Simulation summary

Compound, Symmetry, Method, Lowest photon energy with direct absorption coefficient α_dir ≥ 1 μm⁻¹ [eV], Calculated optical absorption onset relative to Eg [eV], Lowest photon energy with direct absorption coefficient α_dir ≥ 10 μm⁻¹ [eV], α at 589 nm (direct transitions only) [per μm], Theoretical maximum power conversion efficiency of a 0.5 μm thick solar cell from direct absorption [%]
rhombohedral ordered Ba0.5Sr0.5O, R-3m, r²SCAN shifted to the HSE06 gap, 4.01, 0.02, 4.76, 0.00, 0.0
RbK2CaI5, Immm, r²SCAN+rVV10 shifted to the HSE06 gap, 4.67, 0.41, 5.32, 0.00, 0.0
rhombohedral Ca2NCl, R-3m, r²SCAN shifted to the HSE06 gap, 3.52, 0.02, 3.97, 0.00, 1.1
K3Ac2PuS6, C2/m, r²SCAN+rVV10 shifted to the HSE06 gap, 3.11, 0.27, 4.66, 0.00, 1.5
tetragonal BaHgBr4, I4_1/a, r²SCAN+rVV10 shifted to the HSE06 gap, 3.51, 0.02, 3.87, 0.00, 1.2
triclinic CuPO3F, P-1, r²SCAN shifted to the HSE06 gap, 3.95, 0.02, 4.44, 0.00, 0.0
monoclinic C16H6CoN10, P2_1/c, r²SCAN+rVV10 shifted to the HSE06 gap, 3.53, 0.09, 3.96, 0.00, 0.9
orthorhombic Bi2TiO5, Pnma, r²SCAN shifted to the HSE06 gap, 4.10, 0.35, 4.21, 0.00, 0.0
monoclinic TlYCrBr6, C2, r²SCAN+U+rVV10 shifted to the HSE06 gap, 2.95, 0.06, 5.37, 0.00, 2.4
triclinic CeP5O14, P1, r²SCAN+U shifted to the HSE06 gap, 7.00, 2.24, 10.19, 0.00, 0.0
monoclinic Na2Zn2TeO6, C2/m, r²SCAN shifted to the HSE06 gap, 4.89, 1.00, 5.56, 0.00, 0.0
K2Ac2Hf3O10, I4/mmm, r²SCAN shifted to the HSE06 gap, 5.95, 0.64, 6.70, 0.00, 0.0